| Compound | Symmetry | Case | Theory | Result |
|---|---|---|---|---|
| Rh5Zn4Ga | P4/mmm | - | r2SCAN | plasma frequency along the a axis 6.7 eV; ħω_p,c 5.5 eV |
| defect chalcopyrite mercury indium selenide | - | - | r2SCAN and r2SCAN+rVV10 | refractive index for light polarized perpendicular to the c axis 2.787; refractive index for light polarized along the c axis 2.751 |
| HfCoGa (10-10) surface | P-62m | a half-occupied layer of Ga termination above Co | r2SCAN | work function Φ 4.33 eV |
| Cd2STe | P-4m2 | +1.2% uniaxial strain along [100] | LDA | mean atomic volume 28.4 A^3/atom |
| Cu5Zn | C2/m | - | r2SCAN | density of states at the Fermi energy 0.27 per eV per atom |
| C17H15ClO | P-1 | - | r2SCAN+rVV10 | valence-band separation Ev1 − Ev2 0.19 eV |
| TiSiO4 (titanium orthosilicate) | F-43m | holes | HSE06+SOC | Seebeck coefficient (1e+18 cm⁻³ doping, 300 K) 758 μV K⁻¹; Seebeck coefficient (1e+19 cm⁻³ doping, 300 K) 559 μV K⁻¹; Seebeck coefficient (1e+20 cm⁻³ doping, 300 K) 361 μV K⁻¹; Seebeck coefficient (1e+21 cm⁻³ doping, 300 K) 163 μV K⁻¹ |
| PdSi64 | P-43m | - | r2SCAN shifted to the HSE06 gap | optical absorption coefficient for vertical transitions at a wavelength of 589 nm 1.2 per μm; theoretical maximum power conversion efficiency of a 0.5 μm thick solar cell from direct absorption 13.5 % |
| K2Cu2US4 | C2/m | - | r2SCAN | ΔHf -1.31 eV per atom |
| Au(001)–Al2SiO5(101) interface | - | - | r2SCAN+rVV10 | interlayer distance at the interface 1.53 angstrom |
| Sr3Ca5 | Cmmm | - | r2SCAN | worst-axis ρ0λ 23.2 ×10⁻¹⁶ Ω m²; spin polarisation of the current 4 % |
| Ba4SnF10 | I4/m | - | HSE06 | calculated minimum direct band gap 6.16 eV; calculated band gap including spin-orbit coupling 5.94 eV; calculated lowest direct bandgap including spin-orbit interaction 6.07 eV |
| Fr2AlTe3O12 | R-3m | - | HSE06 | calculated band-gap energy 0.31 eV |
| CaRu2C2 | I4/mmm | - | r2SCAN | L* 68; a* value -3; color parameter b* 4; C*ab 6 |
| Nb4MoSe10 | R3m | - | r2SCAN+rVV10 | unscreened plasma frequency 1.29 eV; Fermi-surface rms average of vF 2.05 ×10⁵ m/s; bulk resistivity × electron mean free path 71.4 ×10⁻¹⁶ Ω m²; smallest intraband plasma frequency 0.53 eV; ħω_p (max) 1.53 eV; electrical resistivity times electron mean free path (ρ·λ) for transport along the best axis 50.0 ×10⁻¹⁶ Ω m² |
| Pb2HgO2Cl2 | C2/m | - | HSE06 | clamped-ion dielectric permittivity ε(∞) 4.72; refractive index 2.17; n_max − n_min 0.058; R (below Eg) 0.137; electronic polarizability 19.9 Å³ per formula unit |